Ca₂MgPt₇P₃ (I4̄m2, No. 119) | r2SCAN meta-GGA | unscreened intraband plasma energy 2.38 eV | smallest eigenvalue of the unscreened plasma frequency tensor 1.29 eV | energy of the lowest-lying plasmon 15.92 eV | plasmonic quality factor −ε1/ε2 at 633 nm 0.26 | solar-weighted absorptance of an optically thick sample 41 % | light transmittance τv of a 10 nm layer 25 %
SrY₃Si₈CN₁₃ (P3, No. 143) | r2SCAN meta-GGA | ΔHf -1.43 eV per atom
copper monochloride (Pa3̄, No. 205), free holes | HSE06 with spin–orbit coupling | (PF/τ)_max (300 K) 17 ×10¹⁰ W/(m K² s) | (PF/τ)_max (600 K) 32 ×10¹⁰ W/(m K² s) | (PF/τ)_max (900 K) 38 ×10¹⁰ W/(m K² s)
Sr₂IrIn₂As₃ (P6̄m2, No. 187) | r2SCAN meta-GGA | average volume per atom 26.5 Å³/atom
SrZnIn (P63/mmc) | r2SCAN meta-GGA | absorption cross section per unit volume of a small sphere in water from 400 to 700 nm 30 μm²/μm³ | absorption cross section per unit volume of a small sphere in water from 700 to 1350 nm 5.3 μm²/μm³
BaSi₇P₁₀ (P1, No. 1) | r2SCAN meta-GGA | C24 -4.3 GPa | C25 6.6 GPa | C26 12.1 GPa | C34 3.6 GPa | C35 11.4 GPa | C36 -7.4 GPa
ZnBeO₂ (110) (I4̄2d, No. 122) | r²SCAN+rVV10 | depth of the conduction band minimum below the vacuum level in semilocal DFT 3.31 eV | surface ionisation potential from a semi-local functional 6.66 eV
CuTiPSe₅ (P1̄, No. 2), magnesium incorporated on the copper sublattice (Mg_{Cu}), 2i, frac. coords. 0.04 0.35 0.37, growth conditions minimizing the defect's E_form | r²SCAN+rVV10 with HSE06 band edges | energy of defect formation with the Fermi level at the gap centre 1.24 eV
4H-carborundum, vanadium incorporated on the silicon sublattice neighboring aluminum incorporated on the silicon sublattice | HSE06 hybrid DFT (remark: shallow levels aren't counted) | max. stable charge state 0 e | lowest stable charge state -2 e
magnesium chloroaluminate (C2/c, No. 15) | r²SCAN+rVV10 | C11 27.0 GPa | C12 10.3 GPa | C13 10.0 GPa | C22 12.5 GPa | C23 6.6 GPa | C33 26.2 GPa
NbAgZn₆ (P4/mmm, No. 123) | r2SCAN meta-GGA | reflectance trough wavelength 670 nm | R_min at the reflectivity dip 50 %
Rb₃Pa₂PuO₉ (P3̄m1, No. 164) | r2SCAN meta-GGA | electron density-of-states effective mass 12 mₑ | effective density of states in the conduction band at 300 K 9.8e+20 cm⁻³ | gap to the next-higher conduction band in the same spin channel 0.42 eV | separation between the spin-up and spin-down conduction band minima 0.94 eV | hole effective mass mp* 15 mₑ | density of states effective mass of holes 12 mₑ